Computed values

## tin sulfide (SnS2), ultrathin sheet, two monolayers stacked with a 180° twist, sulfur above deeper-lying sulfur
MACE-MPA-0+D3(BJ) (machine-learned potential) results
interlayer binding energy of the bilayer: 0.391 J/m^2

## tungsten sulfide (WS2), ultrathin sheet, bilayer, parallel stacking, S over W
PBE+D3(BJ) results
interlayer binding energy of the bilayer: 0.525 J/m^2